First-principles data

Ba4YRe2O12 (R-3m); DFT (r2SCAN); density of electronic states at εF: 0.28 per eV per atom